Q: What does r2SCAN and PBEsol+U give for Ca6Co(CN2)2N3 [P21212]?
A: The maximum longitudinal piezoelectric stress coefficient is 0.33 C m⁻², the piezoelectric coefficient d_33 maximized over crystal orientation is 9.9 pC/N, the highest shear-mode piezoelectric charge coefficient is 44.9 pC/N, the hydrostatic d coefficient magnitude is 0.0 pC/N, the piezoelectric voltage constant g_33 maximized over crystal orientation is 74.9 mV m/N and the square of the maximum thickness-mode electromechanical coupling factor is 0.7 %.

Q: What does r2SCAN+rVV10 and HSE06 give for MnGaAlSe4 [I-4]?
A: The maximum longitudinal piezoelectric stress coefficient is 0.12 C m⁻², the piezoelectric coefficient d_33 maximized over crystal orientation is 2.1 pC/N, the highest shear-mode piezoelectric charge coefficient is 6.1 pC/N, the hydrostatic d coefficient magnitude is 0.0 pC/N, the piezoelectric voltage constant g_33 maximized over crystal orientation is 28.9 mV m/N and the square of the maximum thickness-mode electromechanical coupling factor is 0.2 %.

Q: What does r²SCAN give for GaOF [P4₁2₁2, tetragonal]?
A: The maximum longitudinal piezoelectric stress coefficient is 0.00 C m⁻², the piezoelectric coefficient d_33 maximized over crystal orientation is 0.0 pC/N, the highest shear-mode piezoelectric charge coefficient is 0.8 pC/N, the hydrostatic d coefficient magnitude is 0.0 pC/N, the piezoelectric voltage constant g_33 maximized over crystal orientation is 0.0 mV m/N and the square of the maximum thickness-mode electromechanical coupling factor is 0.0 %.

Task: estimate the r2SCAN+rVV10 and r2SCAN result for CuAuGa₂Te₄ [I4̄, tetragonal].
Answer: maximum longitudinal piezoelectric stress coefficient 0.09 C m⁻², piezoelectric coefficient d_33 maximized over crystal orientation 1.5 pC/N, highest shear-mode piezoelectric charge coefficient 3.8 pC/N, hydrostatic d coefficient magnitude 0.0 pC/N, piezoelectric voltage constant g_33 maximized over crystal orientation 10.8 mV m/N and square of the maximum thickness-mode electromechanical coupling factor 0.1 %

Task: estimate the r2SCAN and HSE06 result for Li₂MnSnS₄ [Pc, monoclinic].
Answer: maximum longitudinal piezoelectric stress coefficient 0.33 C m⁻², piezoelectric coefficient d_33 maximized over crystal orientation 7.6 pC/N, highest shear-mode piezoelectric charge coefficient 11.0 pC/N, hydrostatic d coefficient magnitude 0.4 pC/N, piezoelectric voltage constant g_33 maximized over crystal orientation 110 mV m/N and square of the maximum thickness-mode electromechanical coupling factor 2.3 %

Q: What does r2SCAN+rVV10 and r2SCAN give for Cs₂TeO₃ [P321, trigonal]?
A: The maximum longitudinal piezoelectric stress coefficient is 0.29 C m⁻², the piezoelectric coefficient d_33 maximized over crystal orientation is 19.5 pC/N, the hydrostatic d coefficient magnitude is 0.0 pC/N, the piezoelectric voltage constant g_33 maximized over crystal orientation is 225 mV m/N, the square of the maximum thickness-mode electromechanical coupling factor is 2.8 % and the maximum thickness-shear-mode (TSM) coupling coefficient k² is 13.1 %.

Task: estimate the r²SCAN result for BiScS₃ [R3c, rhombohedral].
Answer: maximum longitudinal piezoelectric stress coefficient 1.93 C m⁻², piezoelectric coefficient d_33 maximized over crystal orientation 23.8 pC/N, highest shear-mode piezoelectric charge coefficient 40.1 pC/N, hydrostatic d coefficient magnitude 23.3 pC/N, piezoelectric voltage constant g_33 maximized over crystal orientation 59.0 mV m/N and square of the maximum thickness-mode electromechanical coupling factor 9.7 %

Q: What does r²SCAN give for CdBeSe₂ [Pmn2₁, orthorhombic]?
A: The maximum longitudinal piezoelectric stress coefficient is 0.11 C m⁻², the piezoelectric coefficient d_33 maximized over crystal orientation is 1.7 pC/N, the highest shear-mode piezoelectric charge coefficient is 3.3 pC/N, the hydrostatic d coefficient magnitude is 0.9 pC/N, the piezoelectric voltage constant g_33 maximized over crystal orientation is 21.1 mV m/N and the square of the maximum thickness-mode electromechanical coupling factor is 0.2 %.